Calculated properties

BaCu2GeS4 (space group P3121), K on Ba's site, in the growth that favours it most by r²SCAN with HSE06 band edges → defect formation energy of the 0 charge state for EF at the valence band edge 1.01 eV, defect formation energy of the -1 charge state for EF at the valence band edge 1.10 eV
Cu2MgSiTeSe3 (space group Cm, #8), Se-on-Te antisite (SeTe), defect formation energy minimized over growth conditions by r²SCAN with HSE06 band edges (remark: Its formation energy is below zero at every Fermi level, so either the crystal takes up this defect in bulk, or a competing phase that would limit it isn't listed) → defect formation energy of the 0 charge state for EF at the valence band edge -0.18 eV, defect formation energy of the -2 charge state for EF at the valence band edge 4.23 eV
V2O5 (space group C2/m, #12), vanadium interstitial, host decomposition products as atomic reservoirs by r²SCAN+rVV10 with HSE06 band edges (remark: further charges may be stable) → defect formation energy of the +5 charge state for EF at the valence band edge -7.76 eV, defect formation energy of the +4 charge state for EF at the valence band edge -5.68 eV, defect formation energy of the +3 charge state for EF at the valence band edge -4.26 eV, defect formation energy of the +2 charge state for EF at the valence band edge -2.29 eV
AsP (space group C2/m), Si on P's site, in the growth that favours it most by r²SCAN+rVV10 with HSE06 band edges (remark: further charges may be stable) → defect formation energy of the +1 charge state for EF at the valence band edge 0.72 eV, defect formation energy of the 0 charge state for EF at the valence band edge 0.80 eV, defect formation energy of the -1 charge state for EF at the valence band edge 1.15 eV